DFT results

PbAt2 (space group P6_3mc); rVV10 (remark: doubtful: the cell may not be fully relaxed); softest optical mode frequency at q = 0 (negative if unstable) 15.54 cm-1
ordered InAs0.375Sb0.625 (space group P-1); PET-OMAD-S (machine-learned potential); heat of formation 0.0 eV atom⁻¹
O3-type sodium thiochromite; DFT (r2SCAN); E_hull 0.0 meV atom⁻¹; cohesive energy E_c 3.89 eV atom⁻¹; D_calc 3.23 g cm⁻³ [experimental value: density = 3.3 g/cm³ (caswellsilverite, calculated from cell, X-ray)]
Ga3B3As4Sb2 (space group P3m1), -2.4% (0001) biaxial strain; GAM; strain energy 11.19 meV atom⁻¹; average in-plane stress (σ_xx + σ_yy)/2 (tensile > 0) -3.459 GPa
chalcopyrite cadmium germanium diarsenide, (211) face; r2SCAN+rVV10; γ_surf 0.8 J/m2
CaSbAsO6 (space group P-31c), holes; r2SCAN with spin–orbit coupling (remark: The holes are so heavy that they may hop rather than move in bands, which the calculation assumes); Seebeck coefficient α for a doping density of 1e+18/cm³ at 600 K 856 μV K⁻¹; Seebeck coefficient α for a doping density of 1e+19/cm³ at 600 K 658 μV K⁻¹; Seebeck coefficient α for a doping density of 1e+20/cm³ at 600 K 460 μV K⁻¹; Seebeck coefficient α for a doping density of 1e+21/cm³ at 600 K 265 μV K⁻¹
Zn2TeSe (space group Cm); DFT-PBEsol (remark: doubtful); static ε_r 10
pyrochlore LHO (space group Fd-3m), native Hf interstitial; r2SCAN with HSE06 band edges (remark: further charges may be stable); photoluminescence linewidth at 300 K for recombination of a valence-band hole with the defect in charge state +3 0.58 eV
Pb2CuO2BrCl (space group Cm); r2SCAN+rVV10; average volume per atom 20 Å³/atom
Ba2BiNbO6 (space group C2/m), uniaxial [001] strain of +1.6%, laterally clamped; MACE-MPA-0+D3(BJ) (machine-learned potential); strain energy 2.809 meV atom⁻¹; uniaxial tensile stress (negative in compression) 3.437 GPa
Y4Sb3Te (space group Pm-3m); r2SCAN+rVV10; number of electrons in occupied 4d states per Y atom 2.0; Y 4d-band center vs. E_F (occupied states) -3.19 eV; number of electrons in occupied 5s states per Sb atom 1.5; Sb 5s-band center vs. E_F (occupied states) -9.68 eV; number of electrons in occupied 5p states per Sb atom 3.9; Sb 5p-band center vs. E_F (occupied states) -2.79 eV
hafnium(IV) sulfide (space group R-3m); r2SCAN+rVV10; E_hull 7 meV atom⁻¹; cohesive energy E_c 6.08 eV atom⁻¹; D_calc 5.87 g cm⁻³; formation energy with SOC -1.796 eV atom⁻¹ [experimental value: HfS2 (P-3m1): density = 6.03 g/cm³]
Zr5Ga3 (space group P6_3/mcm), (10-11) face, half a layer of Zr termination above Ga, Zr, ZrGa, Zr, Ga and 2 Zr; DFT (r2SCAN); azimuthally averaged tensile surface stress 1.3 N/m
Pmmn Ag3Sn(100) on R-3m CaCN2(01-12); r2SCAN+rVV10 with HSE06 band edges (remark: this method failed a lab check: a barrier's change between two metals on one substrate); n-type Schottky barrier 2.79 eV; p-type Schottky barrier 2.06 eV
BaNi3O4 (space group Cmmm); DFT-PBEsol (remark: not the ground state); density of states N(E) averaged over approximately E_F ± 0.2 eV 0.669 states/eV per atom; spin polarization around the Fermi energy -53.69 %; largest local spin magnetic moment μ_spin 0.699 Bohr magnetons
Sr2PtO4 (space group Cmce); r2SCAN with spin–orbit coupling; magnitude of the valence-band spin splitting 0.00 meV; valence-band spin-splitting coefficient α 0.00 eV Å; spin splitting of the conduction band 0.00 meV; spin-splitting coefficient α_CB 0.00 eV Å
RhIr (space group C2/m); DFT (r2SCAN); interband ε_2 at 0.5 eV 232; interband ε_2 at 0.75 eV 97; interband ε_2 at 1 eV 59; interband ε_2 at 1.25 eV 50; interband ε_2 at 1.5 eV 46; interband ε_2 at 2 eV 38
RbSb2S4 (space group P-1); r2SCAN+rVV10; valence-band separation E_v1 − E_v2 0.46 eV
Er3NiSn2 (space group Pnma); r2SCAN+rVV10; average volume per atom 24 Å³/atom
Y11Nb3O24 (space group P1); DFT (r2SCAN); incompressibility 155 GPa
In2Ga4O9 (space group P-3c1); DFT (r2SCAN); average Bader charge of In 1.96 e; average Bader charge of Ga 1.99 e; average Bader charge of O -1.32 e
MnPdPtGa (space group I-4m2); DFT (r2SCAN) (remark: elastically unstable); single-crystal elastic constant C11 276 GPa; single-crystal elastic constant C12 88.9 GPa; single-crystal elastic constant C13 140 GPa; single-crystal elastic constant C33 253 GPa; single-crystal elastic constant C44 71.1 GPa; single-crystal elastic constant C66 -1.8 GPa
Zr4Pt2N (space group Fd-3m), neutral Zr monovacancy, Wyckoff position 48f (0.44, 0.12, 0.12), in the Zr-rich limit; DFT (r2SCAN); unrelaxed defect formation energy 4.49 eV; change in net magnetic moment 0.0 Bohr magnetons
ScBiSb2Se2Te4 (space group Pm), +1.5% biaxial strain in the (010) plane, other dimensions held; rVV10; softest optical mode frequency at q = 0 (negative if unstable) 36.03 cm-1
LiAgIn2Se2S2 (space group C2); DFT (LDA) (remark: doubtful: it includes the strain energy of another functional's geometry); formation energy referenced to the I-4 phases of LiAgIn2S4 and LiAgIn2Se4 2.099 meV atom⁻¹
BaB2O3F2 (space group P31m); SCAN+rVV10; effective mass of electrons 1.37 m₀
La2Pd7Al12 (space group P-6); DFT (r2SCAN); interband ε_2 at 3 eV 16; interband ε_2 at 5 eV 7.3
NbCo7 (space group Fm-3m); DFT (r2SCAN); Nb atomic magnetic moment μ(Nb) -0.49 Bohr magnetons
Ca3MgO4 (space group Cmmm); rigid-ion Morse (force field); average volume per atom 13 Å³/atom
HfZrTiNi2Pd2As4 (space group Pm), electron transport; HSE06 with spin–orbit coupling; Seebeck coefficient α for a doping density of 1e+18/cm³ at 900 K -8 μV K⁻¹; Seebeck coefficient α for a doping density of 1e+19/cm³ at 900 K -8 μV K⁻¹; Seebeck coefficient α for a doping density of 1e+20/cm³ at 900 K -17 μV K⁻¹; Seebeck coefficient α for a doping density of 1e+21/cm³ at 900 K -64 μV K⁻¹
MgRuO4 (space group P2/c); DFT (r2SCAN); B/G 2.18; longitudinal acoustic velocity 6.94 km/s; transverse acoustic velocity 3.70 km/s; average acoustic velocity 4.14 km/s; Θ_D 558 K; minimal lattice thermal conductivity (k_min) 1.6 W m-1 K-1
CsFeTi2O6 (space group C2/c); r2SCAN+U; ΔE to next VB (same spin) 0.00 eV